First-principles data

Q: What does r²SCAN give for Ca2AgZn3Al4 (P-4m2)?
A: The electrons per atom (filled shells, Ag 4d) is 9.8, the band centre from the Fermi level (filled shells, Ag 4d) is -5.56 eV, the electrons per atom (filled shells, Zn 3d) is 9.9, the band centre from the Fermi level (filled shells, Zn 3d) is -7.59 eV, the electrons per atom (filled shells, Al 3p) is 3.0 and the band centre from the Fermi level (filled shells, Al 3p) is -2.61 eV.

Task: estimate the r²SCAN result for Ti3NiIr2Zn2Al (Amm2).
Answer: net spin moment (with spin-orbit coupling) 0.08 μB per formula unit

Task: estimate the r²SCAN result for NbMoRhPt (Pmmm).
Answer: calculated band gap 0.00 eV

Q: What does r2SCAN+rVV10 with HSE06 band edges give for a MgBr2/W0.25Mo0.75Te2 van der Waals heterostructure (remark: this method failed a lab check: barrier for holes)?
A: The hole barrier from the lower sheet into the upper is 3.11 eV.